Task: estimate the r2SCAN result for SrMg2O3 in No. 71.
Answer: cell volume (Z = 2) 146.3 Å³ and volume per atom 12.19 Å³

Task: estimate the LDA result for TiAg2In in No. 225.
Answer: cell volume (16 atoms) 270.3 Å³